{"formula": "hexagonal BP", "sg": "No. 187", "xc": "GFN1-xTB (tight binding)", "unit cell volume [Å³]": 22.03, "number of formula units Z": 1, "volume per atom [Å³]": 11.02}
{"formula": "monoclinic Ag2HgSiS3Te", "sg": "No. 8", "xc": "DFT-PBEsol", "unit cell volume (Z = 2) [Å³]": 375.4}
{"formula": "orthorhombic Ti3VC3", "sg": "No. 63", "xc": "PET-MAD-S 1.6 (machine-learned potential)", "unit-cell volume (28 atoms) [Å³]": 311.9}
{"formula": "Si5Ge3", "sg": "P-43m", "xc": "DFT-PBE", "cell volume [Å³]": 173.4, "number of formula units Z": 1}
{"formula": "monoclinic Sb4S3Se3", "sg": "No. 11", "xc": "MACE-MPA-0+D3(BJ) (machine-learned potential)", "cell volume V [Å³]": 516.3, "number of formula units Z": 2, "volume per atom [Å³]": 25.82}
{"formula": "antiperovskite ZnCo3N", "xc": "DFT-r2SCAN", "unit-cell volume (Z = 1) [Å³]": 51.51}
{"formula": "rhombohedral TaNb2WC4", "sg": "No. 160", "xc": "DFT-PBEsol", "unit cell volume (hexagonal axes, 24 atoms) [Å³]": 258.9}
{"formula": "trigonal NaPbTlBr6", "sg": "No. 149", "xc": "DFT-HSE06", "cell volume [Å³]": 316.1, "number of formula units Z": 1}
{"formula": "trigonal TaCr4CN4", "sg": "No. 156", "xc": "DFT-PBE", "unit cell volume [Å³]": 87.61, "number of atoms in the cell": 10, "volume per atom [Å³]": 8.761}
{"formula": "monoclinic Nb3Co5Ni3", "sg": "No. 8", "xc": "DFT-PBE", "cell volume V [Å³]": 274.7, "number of atoms in the cell": 22}
{"formula": "monoclinic MgMn2S4", "sg": "No. 10", "xc": "DFT-r2SCAN", "volume of the unit cell (Z = 1) [Å³]": 130.4}
{"formula": "tetragonal PdSe", "sg": "No. 135", "xc": "HSEsol", "unit cell volume [Å³]": 926.4, "number of formula units Z": 24}
{"formula": "orthorhombic LaPd6Au6", "sg": "No. 71", "xc": "DFT-r2SCAN", "unit-cell volume [Å³]": 464.1, "number of atoms in the cell": 26}
{"formula": "monoclinic Bi2InTe3Cl3", "sg": "No. 8", "xc": "r²SCAN+rVV10", "unit-cell volume [Å³]": 603.4, "number of atoms in the cell": 18}
{"formula": "tetragonal YCu2Ge2", "sg": "No. 139", "xc": "PET-OMat-S (machine-learned potential)", "conventional cell volume [Å³]": 169.8, "number of formula units Z": 2, "volume per atom [Å³]": 16.98}
{"formula": "MgZn5O6", "sg": "P31m", "xc": "PET-OMAD-S (machine-learned potential)", "unit cell volume [Å³]": 141.9, "number of atoms in the cell": 12}
{"formula": "tetragonal Cs2K5O2Cl3", "sg": "No. 139", "xc": "r²SCAN+rVV10", "unit-cell volume (24 atoms) [Å³]": 709.7}
{"formula": "orthorhombic LaAsS", "sg": "No. 62", "xc": "DFT-r2SCAN", "volume of the unit cell [Å³]": 288.6, "number of atoms in the cell": 12, "volume per atom [Å³]": 24.05}
{"formula": "monoclinic InGa5P3As3", "sg": "No. 6", "xc": "GFN1-xTB (tight binding)", "cell volume V [Å³]": 281.3, "number of atoms in the cell": 12}
{"formula": "tetragonal Zr2MnB2", "sg": "No. 127", "xc": "DFT-r2SCAN", "volume of the conventional unit cell [Å³]": 134.2, "number of formula units Z": 2}
{"formula": "orthorhombic Na2FBr", "sg": "No. 59", "xc": "DFT-PBE", "unit cell volume [Å³]": 162.2, "number of atoms in the cell": 8}
{"formula": "rhombohedral MgHfO3", "sg": "No. 161", "xc": "WC", "unit cell volume (hexagonal axes, 30 atoms) [Å³]": 341.5}
{"formula": "cubic BaZrO3", "sg": "Pm-3m", "xc": "HSEsol", "unit-cell volume (Z = 1) [Å³]": 72.05}
{"formula": "tetragonal La3RhSe2", "sg": "No. 139", "xc": "DFT-PBEsol", "unit-cell volume [Å³]": 322.7, "number of formula units Z": 2}
{"formula": "RuPt2", "sg": "I4/mmm", "xc": "OFR2", "unit cell volume [Å³]": 87.22, "number of formula units Z": 2}
{"formula": "rhombohedral Zr3Si3N8", "sg": "No. 146", "xc": "PET-OMAD-S (machine-learned potential)", "unit cell volume (hexagonal axes) [Å³]": 490.3, "number of formula units Z": 3}
{"formula": "hexagonal TaAlB4", "sg": "No. 191", "xc": "DFT-PBEsol", "unit cell volume [Å³]": 52.62, "number of atoms in the cell": 6}
{"formula": "SrNi2Al9", "sg": "P6/mmm", "xc": "MACE-MPA-0 (machine-learned potential)", "unit-cell volume [Å³]": 213.8, "number of formula units Z": 1, "volume per atom [Å³]": 17.81}
{"formula": "monoclinic HfSnS3O", "sg": "No. 8", "xc": "DFT-r2SCAN", "volume of the unit cell (24 atoms) [Å³]": 500.8}
{"formula": "DyNiSb", "sg": "F-43m", "xc": "rVV10", "cell volume (12 atoms) [Å³]": 262.1, "volume per atom [Å³]": 21.84}
{"formula": "orthorhombic Ta2NbAsO10", "sg": "No. 38", "xc": "DFT (LDA)", "volume of the unit cell [Å³]": 431.5, "number of formula units Z": 2}
{"formula": "orthorhombic YAg4Ga", "sg": "No. 65", "xc": "DFT-PBEsol", "conventional cell volume (Z = 2) [Å³]": 227.4}